{"compound": "FITeZr", "space_group": "P1", "method": "r2SCAN+D3(BJ)-ATM+SOC", "remark": "doubtful: it includes the strain energy of another functional's geometry", "E_rel (reference: R3m ordering, 40% unlike pairs) [meV atom⁻¹]": 11.71}